DFT results

TM run on orthorhombic HfGa2 [Cmmm] finished: density of states N(E) averaged over approximately E_F ± 0.2 eV = 0.310 states/eV per atom
DFT-r2SCAN run on CuGaAl [P4/nmm] finished: density of states N(E) averaged over approximately E_F ± 0.2 eV = 0.266 states/eV per atom, isotropically averaged Drude plasma energy = 8.008 eV, intraband plasma energy for polarisation parallel to the basal plane = 8.144 eV, intraband plasma frequency ω_p (E ∥ c) = 7.727 eV, ⟨ρλ⟩ (orientational average) = 9.379 10⁻¹⁶ Ω m², ab-plane ρ × λ = 9.084 10⁻¹⁶ Ω m²
DFT-r2SCAN run on tetragonal Mo4Fe [I4/m] finished: density of states N(E) averaged over approximately E_F ± 0.2 eV = 0.655 states/eV per atom, spin polarisation of the electronic states near the Fermi level = 18.62 %, max. atomic spin moment m_s = 2.775 μ_B
DFT-HSE06 run on tetragonal RbMnSe2 [I-4m2] finished: density of states N(E) averaged over approximately E_F ± 0.2 eV = 0.298 states/eV per atom, spin polarisation of the electronic states near the Fermi level = 100 %, max. atomic spin moment m_s = 4.186 μ_B
DFT-PBEsol run on Y5SnSe4 [I4/m], (100) surface, 18.3 Å film (remark: doubtful) finished: density of states N(E) averaged over approximately E_F ± 0.2 eV = 0.375 states/eV per atom
DFT (LDA) run on tetragonal W2Ge3 [I4/mmm] finished: density of states N(E) averaged over approximately E_F ± 0.2 eV = 0.478 states/eV per atom
SCAN run on tetragonal LaY2TiO [P4/mmm] finished: density of states N(E) averaged over approximately E_F ± 0.2 eV = 1.194 states/eV per atom
TPSS run on orthorhombic Ca2Pt2Sn [Immm] finished: density of states N(E) averaged over approximately E_F ± 0.2 eV = 0.508 states/eV per atom
TM run on delta-Pd2Al3, uniaxial strain ε = +2% along [1-100] finished: density of states N(E) averaged over approximately E_F ± 0.2 eV = 0.244 states/eV per atom
DFT-PBEsol run on rhombohedral ScTaO2 [R3m], lattice fixed to that of ScTaN2 finished: density of states N(E) averaged over approximately E_F ± 0.2 eV = 0.525 states/eV per atom, average Fermi velocity = 2.789 10⁵ m/s, isotropically averaged Drude plasma energy = 3.711 eV, intraband plasma energy for polarisation parallel to the basal plane = 3.746 eV, intraband plasma frequency ω_p (E ∥ c) = 3.639 eV, ⟨ρλ⟩ (orientational average) = 13.83 10⁻¹⁶ Ω m²
DFT-PBEsol run on monoclinic WIr3Co2 [C2/m], uniaxial strain ε = -0.75% along [001] finished: density of states N(E) averaged over approximately E_F ± 0.2 eV = 1.148 states/eV per atom, spin polarisation of the electronic states near the Fermi level = -21.75 %, max. atomic spin moment m_s = 1.049 μ_B, E_strain = 0.722 meV per atom, uniaxial stress (tension positive) = -2.184 GPa
DFT-HSE06 run on GaAl3N3As [Amm2], on the lattice of GaAl3N3P finished: density of states N(E) averaged over approximately E_F ± 0.2 eV = 0.047 states/eV per atom
mBEEF run on MgHf2Ni4Al [P-3m1] finished: density of states N(E) averaged over approximately E_F ± 0.2 eV = 0.601 states/eV per atom
DFT-HSE06 run on Ti4ZnC2Sb [P-6m2], on the lattice of Ti4AuC2Sb finished: density of states N(E) averaged over approximately E_F ± 0.2 eV = 0.395 states/eV per atom
DFT (LDA) run on full-Heusler TiPd2Sn finished: density of states N(E) averaged over approximately E_F ± 0.2 eV = 0.627 states/eV per atom, average Fermi velocity = 3.372 10⁵ m/s
DFT-r2SCAN run on La2PtAl3 [R-3m], at 0.5 GPa finished: density of states N(E) averaged over approximately E_F ± 0.2 eV = 0.494 states/eV per atom
DFT-r2SCAN run on tetragonal Mg2Zr2Zn [I4/mmm] finished: density of states N(E) averaged over approximately E_F ± 0.2 eV = 0.670 states/eV per atom
DFT-HSE06 run on rhombohedral Nb2Mn3Sn [R-3m], lattice fixed to that of Nb2Mn3Ge finished: density of states N(E) averaged over approximately E_F ± 0.2 eV = 0.527 states/eV per atom, spin polarisation of the electronic states near the Fermi level = -14.92 %, max. atomic spin moment m_s = 4.019 μ_B
r²SCAN+SOC run on tetragonal NpIr2Ge2 [I4/mmm] finished: density of states N(E) averaged over approximately E_F ± 0.2 eV = 0.699 states/eV per atom, max. atomic spin moment m_s = 3.681 μ_B, maximum magnitude of the site-projected orbital moment = 1.646 μ_B
DFT-PBEsol run on tetragonal MgCdTe2 [P4/mmm] finished: density of states N(E) averaged over approximately E_F ± 0.2 eV = 0.337 states/eV per atom, average Fermi velocity = 4.161 10⁵ m/s
TM run on rhombohedral Au3InSnBi [R3], sheared by +5.4% between the [11-20] and [1-100] axes finished: density of states N(E) averaged over approximately E_F ± 0.2 eV = 0.418 states/eV per atom
DFT-PBEsol run on trigonal RuPt2 [P-3m1] finished: density of states N(E) averaged over approximately E_F ± 0.2 eV = 1.262 states/eV per atom, average Fermi velocity = 4.225 10⁵ m/s, isotropically averaged Drude plasma energy = 7.465 eV, intraband plasma energy for polarisation parallel to the basal plane = 7.930 eV, intraband plasma frequency ω_p (E ∥ c) = 6.436 eV, ⟨ρλ⟩ (orientational average) = 5.012 10⁻¹⁶ Ω m²
DFT-PBEsol run on cubic BaSrTiRuO6 [F-43m], uniaxial ε_[111] = +4.5%, ε_⊥ = 0 finished: density of states N(E) averaged over approximately E_F ± 0.2 eV = 0.271 states/eV per atom, spin polarisation of the electronic states near the Fermi level = -65.64 %, max. atomic spin moment m_s = 1.160 μ_B, E_strain = 22.52 meV per atom, uniaxial stress (tension positive) = 12.70 GPa
r²SCAN+D3(BJ)-ATM run on monoclinic NbMo2Se6 [Cm], two-dimensional (2D) nanosheet, 2-layer finished: density of states N(E) averaged over approximately E_F ± 0.2 eV = 0.439 states/eV per atom
DFT-PBEsol run on orthorhombic BaSrAu3 [Amm2], under 2 GPa finished: density of states N(E) averaged over approximately E_F ± 0.2 eV = 0.453 states/eV per atom
DFT-r2SCAN run on orthorhombic Lu2RuP [Amm2] finished: density of states N(E) averaged over approximately E_F ± 0.2 eV = 0.480 states/eV per atom, average Fermi velocity = 3.668 10⁵ m/s, isotropically averaged Drude plasma energy = 3.105 eV, ⟨ρλ⟩ (orientational average) = 22.12 10⁻¹⁶ Ω m²
r²SCAN+SOC run on tetragonal Nb3Zn2 [I4/mmm], lattice fixed to that of Nb3Au2 finished: density of states N(E) averaged over approximately E_F ± 0.2 eV = 0.731 states/eV per atom
DFT-PBEsol run on hexagonal HfZr2 [P6/mmm] finished: density of states N(E) averaged over approximately E_F ± 0.2 eV = 0.781 states/eV per atom, average Fermi velocity = 3.755 10⁵ m/s
DFT (LDA) run on trigonal Hf2NbSe3Te3 [P3m1], (0001) plane strained biaxially by +1% finished: density of states N(E) averaged over approximately E_F ± 0.2 eV = 0.463 states/eV per atom
LAK run on Sn3SSe2Te3 [P3m1] finished: density of states N(E) averaged over approximately E_F ± 0.2 eV = 0.125 states/eV per atom
r²SCAN+D3(BJ)-ATM run on Nb3Rh7 [C2/m], (100) surface, 20.6 Å film finished: density of states N(E) averaged over approximately E_F ± 0.2 eV = 0.674 states/eV per atom
r²SCAN+SOC run on tetragonal BaScAu [P4/nmm], (100) slab, film thickness 12.0 Å finished: density of states N(E) averaged over approximately E_F ± 0.2 eV = 1.235 states/eV per atom